At the r2SCAN level, PdNi$_2$Ir$_3$Sc$_6$ [Cmmm, #65] shows an average distance from Ni to its 14 nearest neighbors of 2.953 Å.